First-principles data

TiRhSi (Pnma) by PET-OMat-S (machine-learned potential) -> volume of the conventional unit cell (12 atoms) 174.7 Å³
Rh4Pt (I4/m) by MACE-MPA-0 (machine-learned potential) -> unit-cell volume 143.9 Å³, number of formula units Z 2
SiO2 (P6422) by Tersoff (force field) -> cell volume (9 atoms) 128.5 Å³
Ca2NiPtGa (Cm) by DFT-HSE06 -> unit cell volume (10 atoms) 205.1 Å³
TaTi3Cu6Ga2 (Cm) by DFT-r2SCAN -> volume of the conventional unit cell (Z = 2) 336.8 Å³
FeNi (R-3m) by MACE-MPA-0 (machine-learned potential) -> unit-cell volume (hexagonal axes) 68.58 Å³, number of formula units Z 3
rocksalt PbS by DFT (LDA) -> conventional cell volume 196.0 Å³, number of formula units Z 4
Ba2Ca5 (C2/m) by DFT-PBEsol -> volume of the unit cell 632.2 Å³, number of atoms in the cell 14, volume per atom 45.16 Å³
VTiN2 (P-3m1) by DFT (LDA) -> unit cell volume 35.56 Å³, number of atoms in the cell 4
SnPt4SSe9 (P3m1) by rev-vdW-DF2 -> unit-cell volume (15 atoms) 322.2 Å³, volume per atom 21.48 Å³
LiCaAs (P-6m2) by WC -> cell volume V 62.96 Å³, number of formula units Z 1
LiSiB (F-43m) by r2SCAN+rVV10 -> unit cell volume 124.0 Å³, number of atoms in the cell 12
ThNF (R-3m) by r2SCAN+rVV10 -> unit cell volume (hexagonal axes, Z = 6) 279.9 Å³, volume per atom 15.55 Å³
B2 ScRh (Pm-3m) by DFT (LDA) -> cell volume (2 atoms) 31.35 Å³
GaAlO3 (R-3) by DFT-PBE -> unit cell volume (hexagonal axes) 282.8 Å³, number of atoms in the cell 30, volume per atom 9.425 Å³
Zn2GaO2N (Cmc21) by DFT-r2SCAN -> unit cell volume 279.6 Å³, number of formula units Z 4